Computed values

The (100) facet of tetragonal Li₂PbGeSe₄ in No. 121 (10.3 Å slab) was studied in revTPSS, where its surface ionisation energy equals 5.90 eV.